DFT results

r2SCAN+U+rVV10 gives Ca2MnSnCl8 (P2/m) a net magnetization of 0.0 Bohr magnetons per atom.
HSE06 hybrid DFT gives sodium lutetium magnesium sulfide (NaLuMg6S8) (#71) a net magnetization of 0.0 Bohr magnetons per atom.
r2SCAN meta-GGA predicts that yttrium iron boride (YFeB) (#129) (remark: the magnetic order is undecided) has a net magnetization of 0.5 Bohr magnetons per atom.
r2SCAN meta-GGA gives Lu2OCl4 (P42/n) a net magnetization of 0.0 Bohr magnetons per atom.
r2SCAN meta-GGA predicts that V7Os intermetallic (#139) has a net magnetization of 0.0 Bohr magnetons per atom.
r2SCAN+rVV10 gives BaMg2Bi2 (P-3m1) a net magnetization of 0.0 Bohr magnetons per atom.
r2SCAN+rVV10 gives GdBi3O6 (C2/c) a net magnetization of 0.0 Bohr magnetons per atom.
r2SCAN meta-GGA predicts that Cs3TlPb2(CO3)2AtF3 (#187) has a net magnetization of 0.0 Bohr magnetons per atom.
r2SCAN+rVV10 gives TeCl (#12) a net magnetization of 0.0 Bohr magnetons per atom.
r2SCAN+rVV10 gives Ag4Br2Cl5 (P-1) a net magnetization of 0.0 Bohr magnetons per atom.
r2SCAN meta-GGA predicts that Sc4ZrNi2Bi intermetallic (#140) has a net magnetization of 0.0 Bohr magnetons per atom.
r2SCAN meta-GGA predicts that Ba3ZrNb2O9 (P63/mmc) has a net magnetization of 0.0 Bohr magnetons per atom.
r2SCAN meta-GGA predicts that ordered CdIn0.5Ga0.5GeN3 (#4) has a net magnetization of 0.0 Bohr magnetons per atom.
vdW-DF-C09 gives strontium molybdenum fluoride (SrMoF6) (#87) a net magnetization of 0.2 Bohr magnetons per atom.
r2SCAN meta-GGA gives francium potassium arsenide (FrK2As) (#225) a net magnetization of 0.0 Bohr magnetons per atom.
r2SCAN meta-GGA predicts that yttrium palladium sulfide (Y6Pd2S) (#14) has a net magnetization of 0.2 Bohr magnetons per atom.
r2SCAN meta-GGA predicts that lanthanum cobalt phosphide (LaCoP) (#194) has a net magnetization of 0.0 Bohr magnetons per atom.
r2SCAN meta-GGA predicts that lanthanum cobalt boride (La2Co14B) (#136) has a net magnetization of 1.3 Bohr magnetons per atom. In experiments on La2Co14B (phase not stated), the saturation moment per atom is 1.14 μB (4.2 K).
r2SCAN meta-GGA gives AgHf2TeO8 (#65) a net magnetization of 0.0 Bohr magnetons per atom.
r2SCAN+U gives rubidium cadmium vanadium fluoride (RbCdVF6) (#74) a net magnetization of 0.0 Bohr magnetons per atom.
r2SCAN meta-GGA gives CsAlSi2As4 (P2) a net magnetization of 0.0 Bohr magnetons per atom.
r2SCAN+rVV10 predicts that La5Zn3P3O5Br2 (P4/nmm) has a net magnetization of 0.0 Bohr magnetons per atom.
r2SCAN meta-GGA gives ScZr2Rh2 intermetallic (#63) a net magnetization of 0.1 Bohr magnetons per atom.
r2SCAN meta-GGA gives PbSb2O6-type CaSb2O6 (P-31m) a net magnetization of 0.0 Bohr magnetons per atom.
HISS predicts that Mn4Fe5Si3 (Imm2) has a net magnetization of 2.5 Bohr magnetons per atom.
HSE06 hybrid DFT gives a (100) slab of Mn2Pt5Zn intermetallic (≈8-Å-thick layer, film plane {110} in the underlying cubic frame) a net magnetization of 1.2 Bohr magnetons per atom.
r2SCAN meta-GGA predicts that Sn3Si2O(PO4)6 (#148) has a net magnetization of 0.0 Bohr magnetons per atom.
r2SCAN+rVV10 gives C4H12ORe (#15) a net magnetization of 0.0 Bohr magnetons per atom.
r2SCAN+rVV10 predicts that CsIn2Sb2 (I4/mmm) has a net magnetization of 0.0 Bohr magnetons per atom.
r2SCAN meta-GGA predicts that TiO2-B has a net magnetization of 0.0 Bohr magnetons per atom.
HSE06 hybrid DFT gives NiTa2Cl12 (P-1) (-1.2% uniaxial strain along [100]) a net magnetization of 0.1 Bohr magnetons per atom.
r2SCAN+U predicts that iron scandium tin oxide (Fe2ScSnO6) (#1) has a net magnetization of 0.1 Bohr magnetons per atom.